Calculated properties

## MgMnB2O5 (space group P-1)
r²SCAN+U results
bulk modulus: 124 GPa

## anatase titanium dioxide (space group I4_1/amd), Bi replacing Ti (Bi_Ti), in the growth limit that most favours this defect
r²SCAN with HSE06 band edges results
formation energy with Fermi level at valence band top (charge +1): -0.08 eV
formation energy with Fermi level at valence band top (charge 0): 2.54 eV
formation energy with Fermi level at valence band top (charge -1): 4.82 eV